Compound; Symmetry; Theory; Result
Cs2NiPt3Ge4; I212121; r²SCAN; "cell volume V 1018 Å³; number of formula units Z 4; volume per atom 25.45 Å³"
Ni3Sb; Pmmn; r²SCAN; cell volume V (Z = 2) 100.2 Å³
Ga4PN3; P-43m; PET-MAD-S 1.6 (machine-learned potential); "unit-cell volume 107.0 Å³; number of atoms in the cell 8; volume per atom 13.38 Å³"
ordered GeS0.5Se0.5; Pmc21; DFT-LDA; "unit cell volume (8 atoms) 161.8 Å³; volume per atom 20.23 Å³"
Cd6Se2TeS3; P1; r²SCAN; "unit cell volume 335.9 Å³; number of formula units Z 1"
TaRhCo2; P4/mmm; GGA-PBEsol; "volume of the unit cell 50.04 Å³; number of formula units Z 1"
NiAl2; P-3m1; MACE-MPA-0 (machine-learned potential); "unit cell volume (3 atoms) 41.48 Å³; volume per atom 13.83 Å³"
GeSi2N4; P21/m; PET-OMat-S+D3(BJ) (machine-learned potential); unit cell volume (Z = 2) 155.3 Å³
Cs4RbKBi2; P-62m; GGA-PBEsol; "unit cell volume 1249 Å³; number of atoms in the cell 24; volume per atom 52.06 Å³"
PbSiBi2; R3m; GGA-PBEsol; "cell volume (hexagonal axes, Z = 3) 404.2 Å³; volume per atom 33.68 Å³"
LiGaSnF6; Pc; GGA-PBEsol; "cell volume 244.1 Å³; number of formula units Z 2"
Ga2AlBN4; P-42m; r²SCAN; "unit-cell volume (Z = 1) 76.92 Å³; volume per atom 9.615 Å³"
Au2CuSb4; R-3m; AM05; "cell volume (hexagonal axes) 480.4 Å³; number of atoms in the cell 21; volume per atom 22.88 Å³"
SrAl2SiC; Cmcm; r²SCAN; "cell volume V (20 atoms) 362.4 Å³; volume per atom 18.12 Å³"
BeFeSi; I4mm; SevenNet-l3i5+D3(BJ) (machine-learned potential); "volume of the conventional unit cell 56.48 Å³; number of formula units Z 2"
Gd2MnFe2; Immm; GGA-PBEsol; "unit-cell volume (10 atoms) 169.9 Å³; volume per atom 16.99 Å³"
NbSbSe4; P2/c; r2SCAN+rVV10; "unit cell volume (12 atoms) 308.0 Å³; volume per atom 25.67 Å³"
TaSCl; R3m; r²SCAN; "unit-cell volume (hexagonal axes) 751.3 Å³; number of atoms in the cell 36; volume per atom 20.87 Å³"
Y3AlI3; P-31m; r²SCAN; "conventional cell volume 501.8 Å³; number of atoms in the cell 14"
YbNi2Ge2; I4/mmm; SevenNet-0 (machine-learned potential); volume of the conventional unit cell (10 atoms) 162.4 Å³
Na2LiCrF6; Fm-3m; r2SCAN+U; "conventional cell volume 452.8 Å³; number of formula units Z 4"
Na2GeO2Te; Cc; r²SCAN; "unit cell volume 506.6 Å³; number of atoms in the cell 24; volume per atom 21.11 Å³"
Ag2PF8; C2/m; r2SCAN+D3(BJ); "unit-cell volume 292.8 Å³; number of atoms in the cell 22; volume per atom 13.31 Å³"
Ag4Sn3Se5; R-3m; GGA-PBE; "volume of the conventional unit cell (hexagonal axes) 898.9 Å³; number of atoms in the cell 36"